{"formula": "HoCuSb2", "sg": "No. 129", "xc": "r2SCAN", "ħω_p,a [eV]": 6.1, "ωp (E ∥ c) [eV]": 2.4}
{"formula": "SrPdSi", "sg": "No. 198", "xc": "r2SCAN", "ħω_p (intraband, unscreened) [eV]": 2.56, "lowest plasmon frequency [eV]": 12.19, "solar absorptivity of the opaque material [%]": 47, "VLT (10 nm film) [%]": 25, "interband ε2 averaged over 800–2500 nm": 28}
{"formula": "Li5Ta3O10", "sg": "No. 2", "xc": "r2SCAN", "theoretical energy gap [eV]": 4.48}
{"formula": "ZnAsF5", "sg": "C2/c", "xc": "HSE06", "theoretical minimum vertical gap between the valence and conduction bands [eV]": 6.56, "bandgap calculated with spin–orbit coupling (SOC) [eV]": 6.52}